{"compound": "Ba2GdCmO6", "space_group": "Fm-3m", "method": "r2SCAN meta-GGA", "electrons per atom (filled shells, Cm 6d)": 1.5, "band centre from the Fermi level (filled shells, Cm 6d) [eV]": -3.74, "electrons per atom (filled shells, Cm 5f)": 6.8, "band centre from the Fermi level (filled shells, Cm 5f) [eV]": -2.49, "electrons per atom (filled shells, O 2p)": 4.9, "band centre from the Fermi level (filled shells, O 2p) [eV]": -2.84}
{"compound": "La4BiSb2As", "space_group": "P2/m", "method": "r2SCAN+rVV10", "quadrupole coupling size (As) [MHz]": 3.47, "highest NQR line (As) [MHz]": 1.75}
{"compound": "CaPt3Al2", "space_group": "P6/mmm", "method": "r2SCAN meta-GGA", "volume [Å³ per atom]": 18}
{"compound": "PbCo(SeO4)2", "space_group": "C2/m", "method": "HSE06 hybrid DFT", "calculated least direct gap [eV]": 4.32, "calculated band gap with spin-orbit coupling [eV]": 4.11}